Calculated properties

| compound | space group | functional | conventional cell volume [Å³] | number of formula units Z |
|---|---|---|---|---|
| CSi3 | P3m1, no. 156 | GGA-PBE | 59.59 | 1 |